Calculated properties

Calculations on MnPdGa2 (P4/mmm) with DFT-r2SCAN yield a shear modulus of elasticity of 47.5 GPa, an elastic modulus of 126 GPa, a negative ratio of transverse to axial strain of 0.32, a calculated density of 8.71 g cm⁻³, a modulus of hydrostatic compression of 117 GPa and a Ranganathan–Ostoja-Starzewski anisotropy index of 0.99.

With r²SCAN+U, we obtain for Rb2FeF5 (Pnma) a shear modulus of elasticity of 21.0 GPa, an elastic modulus of 52.9 GPa, a negative ratio of transverse to axial strain of 0.26, a calculated density of 4.07 g cm⁻³, a modulus of hydrostatic compression of 36.4 GPa and a Ranganathan–Ostoja-Starzewski anisotropy index of 0.07.

With DFT-r2SCAN, we obtain for Na6SrBi2Mg2HgO12 (P2) a shear modulus of elasticity of 46.8 GPa and an elastic modulus of 119 GPa.

Calculations on CoAuSn4 (P4/mmm) with DFT-r2SCAN yield a shear modulus of elasticity of 23.6 GPa, an elastic modulus of 64.5 GPa, a negative ratio of transverse to axial strain of 0.36, a calculated density of 9.09 g cm⁻³, a modulus of hydrostatic compression of 79.7 GPa and a Ranganathan–Ostoja-Starzewski anisotropy index of 0.47.

Calculations on BiInS2 (R-3m) with r²SCAN+rVV10 yield a shear modulus of elasticity of 22.8 GPa, an elastic modulus of 57.9 GPa, a negative ratio of transverse to axial strain of 0.27, a calculated density of 6.30 g cm⁻³, a modulus of hydrostatic compression of 40.2 GPa and a Ranganathan–Ostoja-Starzewski anisotropy index of 2.9.

With DFT-r2SCAN, we obtain for CaIrZnGa (C2/m) a shear modulus of elasticity of 30.8 GPa, an elastic modulus of 81.0 GPa, a negative ratio of transverse to axial strain of 0.32, a calculated density of 8.07 g cm⁻³, a modulus of hydrostatic compression of 72.3 GPa and a Ranganathan–Ostoja-Starzewski anisotropy index of 1.3.

Calculations on Y3ScAl8 (P3m1) with DFT-r2SCAN yield a shear modulus of elasticity of 67.5 GPa, an elastic modulus of 161 GPa, a negative ratio of transverse to axial strain of 0.19, a calculated density of 3.71 g cm⁻³, a modulus of hydrostatic compression of 86.4 GPa and a Ranganathan–Ostoja-Starzewski anisotropy index of 0.07.

With DFT-r2SCAN, we obtain for Sr2Au6Ge3 (P-62m) a shear modulus of elasticity of 16.2 GPa, an elastic modulus of 45.2 GPa, a negative ratio of transverse to axial strain of 0.40, a calculated density of 10.9 g cm⁻³ and a modulus of hydrostatic compression of 73.1 GPa.

With DFT-r2SCAN, we obtain for Ca2IrP2 (C2/m) a shear modulus of elasticity of 41.5 GPa, an elastic modulus of 106 GPa, a negative ratio of transverse to axial strain of 0.28, a calculated density of 5.34 g cm⁻³, a modulus of hydrostatic compression of 78.4 GPa and a Ranganathan–Ostoja-Starzewski anisotropy index of 0.54.

Calculations on LaRuPd2Ga4 (R-3m) with DFT-r2SCAN yield a shear modulus of elasticity of 52.4 GPa, an elastic modulus of 136 GPa, a negative ratio of transverse to axial strain of 0.30, a calculated density of 8.55 g cm⁻³, a modulus of hydrostatic compression of 109 GPa and a Ranganathan–Ostoja-Starzewski anisotropy index of 1.1.

With r²SCAN+rVV10, we obtain for Gd2GeI2 (P-3m1) a shear modulus of elasticity of 15.5 GPa, an elastic modulus of 39.2 GPa, a negative ratio of transverse to axial strain of 0.26, a calculated density of 6.38 g cm⁻³, a modulus of hydrostatic compression of 25.2 GPa and a Ranganathan–Ostoja-Starzewski anisotropy index of 1.8.

With r²SCAN+rVV10, we obtain for Ca3BiN (P63/mmc) a shear modulus of elasticity of 22.9 GPa, an elastic modulus of 58.1 GPa, a negative ratio of transverse to axial strain of 0.27, a calculated density of 4.65 g cm⁻³, a modulus of hydrostatic compression of 41.7 GPa and a Ranganathan–Ostoja-Starzewski anisotropy index of 3.2.

Calculations on Rh4Al (I4/m) with DFT-r2SCAN yield a shear modulus of elasticity of 112 GPa, an elastic modulus of 292 GPa, a negative ratio of transverse to axial strain of 0.30, a calculated density of 10.6 g cm⁻³, a modulus of hydrostatic compression of 248 GPa and a Ranganathan–Ostoja-Starzewski anisotropy index of 0.74.

With DFT-r2SCAN, we obtain for Ca3RhGa3Ge2 (P-62m) a shear modulus of elasticity of 41.0 GPa, an elastic modulus of 103 GPa, a negative ratio of transverse to axial strain of 0.26, a calculated density of 5.32 g cm⁻³, a modulus of hydrostatic compression of 69.5 GPa and a Ranganathan–Ostoja-Starzewski anisotropy index of 0.54.

With DFT-r2SCAN, we obtain for Cd3SiO5 (tricadmium silicate) (P4/nmm) a shear modulus of elasticity of 45 GPa and an elastic modulus of 121 GPa.

With DFT-r2SCAN, we obtain for HfFeRhGa (F-43m) a shear modulus of elasticity of 96.8 GPa, an elastic modulus of 245 GPa, a negative ratio of transverse to axial strain of 0.27, a calculated density of 11.7 g cm⁻³, a modulus of hydrostatic compression of 174 GPa and a Ranganathan–Ostoja-Starzewski anisotropy index of 0.05.

With DFT-r2SCAN, we obtain for Pr5GeSi2 (I4/mcm) a shear modulus of elasticity of 31.4 GPa, an elastic modulus of 79.8 GPa, a negative ratio of transverse to axial strain of 0.27, a calculated density of 6.28 g cm⁻³, a modulus of hydrostatic compression of 55.8 GPa and a Ranganathan–Ostoja-Starzewski anisotropy index of 0.29.

Calculations on Fe4Ge (I4/m) with DFT-r2SCAN yield a shear modulus of elasticity of 56 GPa.

Calculations on Li11Ti24N36 (Cmm2) with DFT-r2SCAN yield a shear modulus of elasticity of 141 GPa and an elastic modulus of 345 GPa.

Calculations on PrZn2Al2 (I4/mmm) with DFT-r2SCAN yield a shear modulus of elasticity of 56.2 GPa, an elastic modulus of 138 GPa, a negative ratio of transverse to axial strain of 0.23, a calculated density of 5.63 g cm⁻³, a modulus of hydrostatic compression of 84.4 GPa and a Ranganathan–Ostoja-Starzewski anisotropy index of 0.48.

With DFT-r2SCAN, we obtain for Nb2Co3Ga (P63/mmc) a shear modulus of elasticity of 81.4 GPa, an elastic modulus of 213 GPa, a negative ratio of transverse to axial strain of 0.31, a calculated density of 8.72 g cm⁻³, a modulus of hydrostatic compression of 188 GPa and a Ranganathan–Ostoja-Starzewski anisotropy index of 0.24.

Calculations on VNi9Si2 (P4/mmm) with DFT-r2SCAN yield a shear modulus of elasticity of 115 GPa, an elastic modulus of 297 GPa, a negative ratio of transverse to axial strain of 0.29, a calculated density of 8.33 g cm⁻³, a modulus of hydrostatic compression of 239 GPa and a Ranganathan–Ostoja-Starzewski anisotropy index of 0.46.

With r²SCAN+rVV10, we obtain for C5H5NICl (pyridine iodine monochloride) (P-1) a shear modulus of elasticity of 3.6 GPa, an elastic modulus of 9.8 GPa, a negative ratio of transverse to axial strain of 0.35, a calculated density of 2.24 g cm⁻³, a modulus of hydrostatic compression of 10.3 GPa and a Ranganathan–Ostoja-Starzewski anisotropy index of 9.8.

With r²SCAN+rVV10, we obtain for InBi2Te (P-3m1) a shear modulus of elasticity of 12 GPa and an elastic modulus of 32 GPa.